| compound | symmetry | method | result |
|---|---|---|---|
| hexagonal LaIr3B2 | P6/mmm, no. 191 | PBEsol with spin–orbit coupling | superconducting gap 0.43 meV; gap spread 85 %; London penetration depth 65 nm; coherence length 140 nm; Sommerfeld coefficient with phonon enhancement 8.8 mJ/(K² mol of formula units); states of both spins at Fermi level 0.37 per eV per atom |
| YCuAl | P-62m | r2SCAN meta-GGA | superconducting gap 0.064 meV; London penetration depth 60 nm; coherence length 980 nm; Sommerfeld coefficient with phonon enhancement 6.3 mJ/(K² mol of formula units); states of both spins at Fermi level 0.62 per eV per atom; plasma energy 3.9 eV |
| hexagonal Nb4GaSnC2 | P-6m2, no. 187 | PBEsol with spin–orbit coupling | superconducting gap 0.20 meV; gap spread 57 %; London penetration depth 51 nm; coherence length 370 nm; Sommerfeld coefficient with phonon enhancement 13 mJ/(K² mol of formula units); states of both spins at Fermi level 0.46 per eV per atom |
| tetragonal ScHfN2 | P4/mmm, no. 123 | PBEsol with spin–orbit coupling | superconducting gap 0.075 meV; London penetration depth 34 nm; coherence length 2000 nm; Sommerfeld coefficient with phonon enhancement 2.7 mJ/(K² mol of formula units); states of both spins at Fermi level 0.21 per eV per atom; plasma energy 6.8 eV |
| orthorhombic Ti3CuO | Cmcm, no. 63 | r2SCAN meta-GGA | superconducting gap 0.36 meV; gap spread 56 %; London penetration depth 87 nm; coherence length 85 nm; Sommerfeld coefficient with phonon enhancement 14 mJ/(K² mol of formula units); states of both spins at Fermi level 0.77 per eV per atom |
| tetragonal La2Au3GaAl4 | P-4m2, no. 115 | PBEsol with spin–orbit coupling | superconducting gap 0.019 meV; London penetration depth 53 nm; coherence length 4800 nm; Sommerfeld coefficient with phonon enhancement 13 mJ/(K² mol of formula units); states of both spins at Fermi level 0.40 per eV per atom; plasma energy 4.4 eV |